Computed values

hexagonal Mg3Y3Zn2Al(10-10) slab (space group P-62m, no. 189), 13.1 Å thin film; r²SCAN+SOC; density of states within about 0.2 eV of the Fermi energy 0.797 states/eV per atom
orthorhombic TiNi5 (space group Cmmm, no. 65), -2% [001] uniaxial strain; DFT (PBEsol); density of states within about 0.2 eV of the Fermi energy 1.053 states/eV per atom; strain energy 2.200 meV/atom; uniaxial stress σ (positive in tension) -3.179 GPa
SrMgIrO6 (space group P312), (11-20) surface, 7.8 Å film; hybrid DFT (HSE06); density of states within about 0.2 eV of the Fermi energy 0.170 states/eV per atom
tetragonal TaRu (space group P4/nmm, no. 129), lattice parameters set to VRu values; AM05; density of states within about 0.2 eV of the Fermi energy 0.620 states/eV per atom; mean Fermi velocity ⟨vF⟩ 4.602 10⁵ m/s
2H-tantalum(IV) selenide (space group P6_3/mmc, no. 194); DFT (LDA); density of states within about 0.2 eV of the Fermi energy 0.837 states/eV per atom
NiSb2 (space group Fm-3m); HSEsol; density of states within about 0.2 eV of the Fermi energy 0.202 states/eV per atom; mean Fermi velocity ⟨vF⟩ 6.694 10⁵ m/s
Sc3In2Se6, thin (010)-oriented layer, slab thickness of about 12 Å, indexed in the ordered cell, In atoms nearest the surface replaced with Bi; hybrid DFT (HSE06); density of states within about 0.2 eV of the Fermi energy 0.232 states/eV per atom
trigonal HfZrS2Te2 (space group P-3m1, no. 164), (0001) plane strained biaxially by +0.5%; LDA (VWN); density of states within about 0.2 eV of the Fermi energy 0.329 states/eV per atom
Co4Pd (space group R-3m), (10-11) surface, 8.8 Å film; DFT (r2SCAN); density of states within about 0.2 eV of the Fermi energy 0.803 states/eV per atom; spin polarisation in the vicinity of the Fermi level -68.53 %; highest spin magnetic moment among all atomic sites 2.176 μ_B
L12 PtNi3 (space group Pm-3m), -1.5% uniaxial strain along [110]; optPBE-vdW; density of states within about 0.2 eV of the Fermi energy 1.670 states/eV per atom; mean Fermi velocity ⟨vF⟩ 2.443 10⁵ m/s; spin polarisation in the vicinity of the Fermi level -65.06 %; highest spin magnetic moment among all atomic sites 0.695 μ_B; strain energy 2.274 meV/atom; uniaxial stress σ (positive in tension) -3.929 GPa
rhombohedral Y4SeO2 (space group R-3m, no. 166), (11-20) plane strained biaxially by -0.5%; hybrid DFT (HSE06); density of states within about 0.2 eV of the Fermi energy 0.315 states/eV per atom; strain energy 0.574 meV/atom; average in-plane normal stress (+ tensile, − compressive) -0.957 GPa
MoCu5 (space group P4/mmm), (110) surface, 9.0 Å film; DFT (PBEsol) (remark: doubtful); density of states within about 0.2 eV of the Fermi energy 0.495 states/eV per atom
TiCuSi2 (space group P4/nmm); hybrid DFT (HSE06); density of states within about 0.2 eV of the Fermi energy 0.410 states/eV per atom; G_VRH 100.3 GPa; Hill Young's modulus EH 244.4 GPa; single-crystal elastic constant C11 258.1 GPa; single-crystal elastic constant C12 119.0 GPa; single-crystal elastic constant C13 85.25 GPa
CdSnSeTe (space group R-3m); rVV10+U; density of states within about 0.2 eV of the Fermi energy 0.128 states/eV per atom
trigonal NbTi2S2Se4 (space group P3m1, no. 156); r²SCAN+D3(BJ); density of states within about 0.2 eV of the Fermi energy 0.398 states/eV per atom
cubic TaRuAgAl (space group F-43m, no. 216); SCAN; density of states within about 0.2 eV of the Fermi energy 0.875 states/eV per atom; mean Fermi velocity ⟨vF⟩ 2.720 10⁵ m/s
hexagonal americium(III) iodide (space group P6_3/m, no. 176); DFT (r2SCAN) (remark: doubtful); density of states within about 0.2 eV of the Fermi energy 1.326 states/eV per atom; spin polarisation in the vicinity of the Fermi level 98.80 %; single-crystal elastic constant C11 10.53 GPa; single-crystal elastic constant C12 16.17 GPa; single-crystal elastic constant C13 17.71 GPa; single-crystal elastic constant C33 39.08 GPa
tetragonal Zr5Te4 (space group I4/m, no. 87), +3% [100] uniaxial strain; r²SCAN+rVV10; density of states within about 0.2 eV of the Fermi energy 0.610 states/eV per atom
hexagonal La2NiCuGe2(11-20) slab (space group P-6m2, no. 187), 6.2 Å thin film; DFT (r2SCAN); density of states within about 0.2 eV of the Fermi energy 0.798 states/eV per atom
tetragonal TiWCu (space group P4/nmm, no. 129), (110) plane strained biaxially by +1.2%; DFT (LDA); density of states within about 0.2 eV of the Fermi energy 0.545 states/eV per atom
FeSi (space group Pm-3m), -1.5% uniaxial strain along [001], other dimensions held; N12; density of states within about 0.2 eV of the Fermi energy 0.382 states/eV per atom; strain energy 3.834 meV/atom; uniaxial stress σ (positive in tension) -7.076 GPa
orthorhombic Hf2Zr4CoSn2 (space group Amm2, no. 38); DFT (PBEsol); density of states within about 0.2 eV of the Fermi energy 1.004 states/eV per atom; G_VRH 57.07 GPa; Hill Young's modulus EH 148.1 GPa; polycrystalline Poisson's ratio ν (Hill average) 0.298; polycrystalline P-wave velocity 4.651 km s⁻¹; transverse acoustic velocity vT in polycrystalline form 2.496 km s⁻¹
orthorhombic hafnium monoboride(100) slab (space group Cmcm, no. 63), 10.5 Å thin film; DFT (PBEsol); density of states within about 0.2 eV of the Fermi energy 0.446 states/eV per atom
NbMoS4 (space group R3m); DFT (LDA); density of states within about 0.2 eV of the Fermi energy 0.450 states/eV per atom